First-principles data

- Pb2SnHfO6 (P4/mmm): DFT (PBE) volume of the conventional unit cell (Z = 1) 141.8 Å³, volume per atom 14.18 Å³
- Mg-Pd-Au compound MgPd2Au5 (Pbam, no. 55): r2SCAN meta-GGA unit cell volume 266.7 Å³, number of formula units Z 2
- Mg-Ag-Sc compound MgAg2Sc (Fm-3m, no. 225): DFT (PBE) unit cell volume (Z = 4) 309.4 Å³, volume per atom 19.34 Å³
- Ba3SnTe3S (Cm, no. 8): PET-OMAD-S (machine-learned potential) conventional cell volume (32 atoms) 1182 Å³